Simulation summary

With r2SCAN+rVV10, we obtain for Pm-3m TbZn(110) on Fd-3m La2Hf2O7(110) (remark: this method failed a lab check: work of separation) a work of separation of 1.00 J/m^2.
With r2SCAN meta-GGA, we obtain for cubic Al20 Ti2 Y1 in No. 227 an interband ε_2 at 0.5 eV of 120, an interband ε_2 at 0.75 eV of 140, an interband ε_2 at 1 eV of 110, an interband ε_2 at 1.25 eV of 72, an interband ε_2 at 1.5 eV of 46 and an interband ε_2 at 2 eV of 29.
With r2SCAN meta-GGA, we obtain for orthorhombic Ge6 Hf2 Ta1 in No. 21 a Hf-site V_zz of 4.05 ×10²¹ V/m², an EFG asymmetry (Hf) of 0.72, a magnitude of C_Q(Hf) of 330 MHz, a highest Hf NQR frequency of 66.9 MHz, a Ta-site V_zz of -7.42 ×10²¹ V/m² and an EFG asymmetry (Ta) of 0.07.
With HSE06 hybrid DFT, we obtain for triclinic C26H24Cl2CoN4O8 in No. 2 a calculated bandgap energy of 3.45 eV.
With DFT-LDA, we obtain for hexagonal Ge2 Mo3 Si1 Ti3 in No. 189 an electronic density of states near the Fermi level (within about 0.2 eV) of 0.850 states/eV per atom.
Calculations on a vacant fluorine site (VF) in monoclinic C6H2PO2F5 in No. 4 (2a site (0.21, 0.46, 0.24), most favorable growth conditions for the defect) with r2SCAN+rVV10 with HSE06 band edges yield a formation energy in the +1 charge state with the Fermi level at the valence band maximum of 2.15 eV, a formation energy in the 0 charge state with the Fermi level at the valence band maximum of 1.52 eV and a formation energy in the -1 charge state with the Fermi level at the valence band maximum of 4.60 eV.
Calculations on the 119Sn nuclear gamma resonance (NGR) spectrum of tetragonal Rh4 Sc5 Sn1 in No. 123 with r2SCAN meta-GGA yield a δ_IS (Sn, rel. to CaSnO3 or SnO2) of 1.98 mm/s, a quadrupole splitting ΔE_Q of Sn of 1.43 mm/s, a Sn-site V_zz of -17.3 ×10²¹ V/m² and an EFG asymmetry (Sn) of 0.00.
With DFT (PBEsol), we obtain for tetragonal Al5 In2 Sb7 in No. 119 a lowest zone-center optical phonon frequency (negative if imaginary) of 32.64 cm-1.
Calculations on trigonal B2 Ho1 O6 Rb3 in No. 164 with r2SCAN shifted to the HSE06 gap yield an ordinary-ray index of refraction at a wavelength of 589 nm of 1.68 and a real part of the refractive index for E ∥ c at 589 nm of 1.63.
With r2SCAN meta-GGA, we obtain for trigonal C1 Ge6 Zr10 in No. 162 a g(E_F) of 0.41 per eV per atom.
Calculations on orthorhombic dinickel silicide with MS2 yield a bulk modulus of 219 GPa. Measurements on it find a bulk modulus of 147 GPa (orthorhombic Pbnm, x-ray diffraction).
With r2SCAN meta-GGA, we obtain for amorphous Ge42Te30S28 (remark: a learned potential made the glass) a DC dielectric constant of 19.826.
With r2SCAN+U, we obtain for rhombohedral Nb1 O6 Ta1 V2 in No. 146 an electron DOS effective mass of 6.2 m₀, a conduction-band effective DOS at 300 K of 3.8e+20 per cm³, an energy distance to the next-lowest conduction band with the same spin orientation of 0.37 eV, a hole effective mass of 3.5 m₀, a valence band DOS mass of 5.5 m₀ and a 300 K effective density of valence-band states N_V of 3.3e+20 per cm³.
With r2SCAN+rVV10, we obtain for the (11-20) surface of Sn3GeTe4 in R3m (ending in half a plane of Sn2Te2 over SnGeTe2) an outward shift δz of outer Te atoms with respect to mid-slab of -0.09 Å and an outward shift δz of outer Sn atoms with respect to mid-slab of -0.23 Å.
Calculations on Ni3(AsO4)2 in P-1 (at 600 K) with r2SCAN+U yield a lattice component of thermal conductivity (κ_l) of 2.5 W/(m K), an isotopically pure lattice thermal conductivity of 2.6 W/(m K), a lattice contribution to the thermal conductivity with 100 nm grains of 2.3 W/(m K), a phonon thermal diffusivity D_ph of 0.73 mm²/s, a volumetric heat capacity at constant volume of 3.51 MJ/(m³ K) and a heat-capacity-weighted phonon–phonon linewidth in per cent of frequency of 5.3.
With r2SCAN + spin-orbit coupling, we obtain for orthorhombic Co1 Pt2 in No. 63 a spin contribution to the magnetization of 0.80 T.
With r2SCAN+rVV10, we obtain for monoclinic LiTa3O8 (110) with a SiO2 (100) [I-42d] overlayer a shortest film–substrate distance of 1.66 Å.
Calculations on CsSnI2Br perovskite in No. 123 with r2SCAN+rVV10 yield a ⟨q_Bader⟩(Cs) of 0.87 e, a ⟨q_Bader⟩(Sn) of 1.04 e, a ⟨q_Bader⟩(I) of -0.61 e and a ⟨q_Bader⟩(Br) of -0.69 e.
With HSE06 hybrid DFT, we obtain for tetragonal Er2 Ge2 Mg1 in No. 127 (remark: 4f levels left out) a calculated bandgap energy of 0.00 eV.
With r2SCAN meta-GGA, we obtain for monoclinic Pd5 Te2 in No. 15 a ⟨q_Bader⟩(Pd) of -0.12 e and a ⟨q_Bader⟩(Te) of 0.31 e.
Calculations on rhombohedral Ca3 Sc3 Te8 Y1 in No. 166 with r2SCAN+rVV10 yield a ħω_p (intraband, unscreened) of 2.69 eV, a lowest of the three principal unscreened plasma energies of 2.29 eV, a lowest plasmon energy of 1.03 eV, an optical transparency window width ΔE above the plasmon of 0.80 eV, a solar-weighted absorptance of an optically thick sample of 71 % and a luminous transmittance T_lum for a 10 nm thin film of 54 %.
With r2SCAN+rVV10 shifted to the HSE06 gap, we obtain for K6AgBr5 in C2/m a static refractive index n(0) of 1.75, a high-frequency relative permittivity of 3.07, an index of refraction at 589 nm of 1.85, a double refraction at long wavelengths of 0.002, an optical anisotropy Δn (589 nm) of 0.004 and a ν_d of 8.9.
With r2SCAN meta-GGA, we obtain for orthorhombic iridium monoboride in No. 63 an electron-phonon coupling strength of 0.14, a percentage of the electron-phonon coupling constant λ from the three lowest branches of 65 %, a critical temperature for superconductivity of 0.00 K, an anisotropic superconducting transition temperature of 0.00 K, an electronic specific heat coefficient γ including electron-phonon enhancement of 0.57 mJ/(K² mol of formula units) and a spin-summed Fermi-level DOS of 0.11 per eV per atom.
With r2SCAN+rVV10, we obtain for tetragonal La2 Mg1 N1 Sr1 in No. 123 a ⟨q_Bader⟩(Sr) of 1.18 e, a ⟨q_Bader⟩(La) of 0.98 e, a ⟨q_Bader⟩(Mg) of -1.26 e and a ⟨q_Bader⟩(N) of -1.88 e.